Formula	Space group	Functional	g(EF) [per eV per atom]
Rh3Zn2Ge	No. 164	r²SCAN	0.22
Li3Nb6O11	No. 164	r²SCAN	0.037
Ge64O	No. 215	r²SCAN	0.19
PdAgSn	No. 129	r²SCAN	0.35
CsCl-type LiAg	-	r²SCAN	0.28
B2 PrCd	-	r²SCAN	0.88
Sc2RhIn8	No. 123	r²SCAN	0.35
NbFe2Ir	P4/mmm	r²SCAN	0.64
Ti12Al3Sn	No. 47	r²SCAN	1.08
NiPdZn4	No. 12	r²SCAN	0.31
Ti4VFe3	P4/mmm	r²SCAN	0.53
Nb3Ga2N	P4132	r²SCAN	0.34
YNi4Cu8	No. 139	r²SCAN	0.48
Mo8Mn	No. 139	r²SCAN	0.65
Sr3Au2P4	No. 12	r²SCAN	0.35
SrZn2Ga2	I4/mmm	r²SCAN	0.31